With HSE06 with spin-orbit coupling, we obtain for Cs2Pb2O3 (I213) a Rashba spin-orbit coupling parameter at the top of the valence band in HSE06 of 0.06 eV Å, a HSE06-calculated overall uniaxial share of spin polarisation at the conduction band edge of 33 %, a difference between the minimum direct gap and the fundamental gap (HSE06+SOC) of 0.00 eV, an overall proportion of VBM spin polarization along one axis from HSE06 of 33 % and a valence-band-edge valley splitting calculated with HSE06 of 0.000 meV.
Calculations on Cs2Te2O5 (No. 38) with HSE06 with spin-orbit coupling yield a Rashba spin-orbit coupling parameter at the top of the valence band in HSE06 of 0.21 eV Å, a HSE06-calculated overall uniaxial share of spin polarisation at the conduction band edge of 98 %, a difference between the minimum direct gap and the fundamental gap (HSE06+SOC) of 0.00 eV, an overall proportion of VBM spin polarization along one axis from HSE06 of 51 % and a valence-band-edge valley splitting calculated with HSE06 of 0.000 meV.
Calculations on YTlP2Se6 (No. 4) with HSE06 with spin-orbit coupling yield a Rashba spin-orbit coupling parameter at the top of the valence band in HSE06 of 0.29 eV Å, a HSE06-calculated overall uniaxial share of spin polarisation at the conduction band edge of 88 %, a difference between the minimum direct gap and the fundamental gap (HSE06+SOC) of 0.27 eV, an overall proportion of VBM spin polarization along one axis from HSE06 of 93 % and a valence-band-edge valley splitting calculated with HSE06 of 0.000 meV.